Sc4Ti3O12 (No. 1) was studied in r²SCAN, where its stiffness coefficient c11 equals 265 GPa, its stiffness coefficient c12 equals 137 GPa, its stiffness coefficient c13 equals 143 GPa, its stiffness coefficient c22 equals 297 GPa, its stiffness coefficient c23 equals 114 GPa and its stiffness coefficient c33 equals 296 GPa.